r2SCAN run on La2Pt9Ga [#65] finished: Bader partial charge averaged over La sites = 1.77 e, Bader partial charge averaged over Pt sites = -0.48 e, Bader partial charge averaged over Ga sites = 0.75 e
r2SCAN run on MnIrPdAl [#119] finished: optical reflectivity R at 450 nm = 57 %, optical reflectivity R at 550 nm = 59 %, optical reflectivity R at 633 nm = 60 %, optical reflectivity R at 650 nm = 60 %
r2SCAN+rVV10 run on Si3As4 [#121] finished: calculated band gap = 0.4 eV
r2SCAN run on YAu11In [#12] finished: yttrium 4d occupation number per atom = 1.9, mean energy of the filled yttrium 4d states measured from the Fermi level = -3.26 eV, gold 5d occupation number per atom = 9.7, mean energy of the filled gold 5d states measured from the Fermi level = -4.52 eV, indium 5s occupation number per atom = 1.3, mean energy of the filled indium 5s states measured from the Fermi level = -6.93 eV